Computed values

r²SCAN+rVV10 shifted to the HSE06 gap run on tellurite (tellurium dioxide) finished: refractive index for 589 nm light polarised parallel to the a-axis = 2.32, refractive index nb at 589 nm = 2.26, c-axis refractive index at 589 nm = 2.01 [experiment: refractive index = 2.18 (tellurite, orthorhombic, at 671 nm)]
HSE12 run on Co4 Ge4 Ta1 V3 (space group Cc) finished: D(E) averaged from about 0.4 eV below to about 0.4 eV above EF = 0.221 states/eV per atom
WC run on NaAlAsH (space group P63mc), +2% uniaxial strain along [11-20] finished: V/N = 19 Å³ per atom
r²SCAN+rVV10 run on As1 La2 N1 (space group P2/c) finished: me* (DOS) = 1.0 m₀, effective conduction band density of states (300 K) = 2.7e+19 cm^-3, CB1–CB2 separation = 0.17 eV, effective mass of a hole (m*h) = 0.52 m₀, hole DOS effective mass = 0.74 m₀, NV (300 K) = 1.6e+19 cm^-3
DFT-r2SCAN run on Ca1 Co4 Ga8 (space group I4/mmm) finished: Ca 3d PDOS at EF (states/eV/Ca atom) = 0.14, Co 3d PDOS at EF (states/eV/Co atom) = 0.75, Ga 4s PDOS at EF (states/eV/Ga atom) = 0.015, Ga 4p PDOS at EF (states/eV/Ga atom) = 0.17
DFT-PBEsol run on Be30 La2 Si3 (space group P-6) finished: magnetic moment per atom = 0.0 μB/atom
r²SCAN's bands fitted to HSE06's (with spin-orbit coupling) run on Mg1 P4 Si2 Zn1 (space group I-4) finished: band-gap energy of the bands employed, from HSE06 with spin-orbit coupling (SOC) = 2.01 eV
DFT-r2SCAN run on Ag1 Au3 Zn1 (space group P-1) finished: Ag 4d PDOS at EF (states/eV/Ag atom) = 0.045, Au 5d PDOS at EF (states/eV/Au atom) = 0.070, Zn 3d PDOS at EF (states/eV/Zn atom) = 0.006
DFT-r2SCAN run on N2 Sc2 Zr1 (space group Immm) finished: g(EF) = 0.51 per eV per atom
DFT-r2SCAN run on Ag3PO4 (space group C2/c) finished: calculated bandgap = 0.8 eV
DFT-r2SCAN run on Ca2 Fe12 P7 (space group Pm) finished: formation energy per atom = -0.5 eV/atom
DFT-r2SCAN run on Fe3B (space group Cmcm) finished: width of the hyperbolic region = 0.00 eV, average interband dielectric loss factor ε″ over the 800–2500 nm band = 35
r²SCAN+rVV10 run on Au1 H3 K1 (space group I4/mmm) finished: bulk modulus B = 22 GPa
DFT-r2SCAN run on (102)-oriented Co1 Pd1 surface (space group P4/nmm) finished: vacuum work function = 4.8 eV
rev-vdW-DF2 run on Sc2Pd2Sn (space group P4/mbm), (100) surface, 3.7 Å film finished: D(E) averaged from about 0.2 eV below to about 0.2 eV above EF = 0.482 states/eV per atom
DFT-PBEsol run on Bi1 Sc4 Se3 (space group Pmmm) finished: weighted surface energy γ̄ (Wulff shape) = 0.419 J m-2, Wulff area fraction of the main facet family = 65 %, flatness of the Wulff construction = 1.07, elongation of the Wulff shape = 1.01, ECS sphericity = 0.81, 5 nm particle formation energy = -1.318 eV/atom
DFT-r2SCAN run on ScRuPdAl (space group Pmmm) finished: principal component of the electric field gradient at the aluminum site = -1.59 ×10²¹ V/m², Al quadrupolar asymmetry parameter ηQ = 0.34, size of the Al NMR quadrupolar coupling CQ = 5.64 MHz, highest NQR transition frequency for Al = 1.66 MHz
DFT-HSE06 run on Ag8 Se2 Te1 (space group Cm) finished: calculated bandgap = 0.0 eV
DFT-r2SCAN run on Ac1 Al3 Cu2 (space group P6/mmm) finished: formation energy per atom = -0.4 eV/atom
r²SCAN+rVV10 with HSE06 band edges run on Cd1 Mg1 Se4 Zn2 (space group I-42m), Li_Mg center, growth conditions most conducive to defect formation (remark: further charges may be stable) finished: charge-state +1 formation energy (EF at the VB maximum) = 1.01 eV, charge-state 0 formation energy (EF at the VB maximum) = 0.95 eV, charge-state -1 formation energy (EF at the VB maximum) = 1.35 eV
r²SCAN shifted to the HSE06 gap run on Al1 Be1 Ga1 Se4 (space group I-4) finished: n(E ⊥ c) at 589 nm = 2.62, c-axis refractive index at 589 nm = 2.61
r²SCAN+rVV10 run on KSO2Br (space group Pmmn) finished: V/N = 22 Å³ per atom
r²SCAN+U shifted to the HSE06 gap run on Mn1 O3 Zn2 (space group Cc) finished: calculated onset energy in excess of the band gap Eg = 0.05 eV, direct-transition absorption onset at α = 10 × 10⁴ cm⁻¹ = 3.85 eV, direct contribution to the absorption coefficient at 589 nm = 3.9 per μm, ideal solar conversion efficiency of a 0.5 micron thick PV cell without phonon-assisted absorption = 23.9 %
DFT-r2SCAN run on Ca2 O6 Rh1 Ta1 (space group P2_1/c) finished: shear modulus G = 90.7 GPa, E = 234 GPa, Poisson's ratio ν = 0.29, calculated density = 6.52 g/cm^3, bulk modulus under hydrostatic loading = 188 GPa, AU = 0.65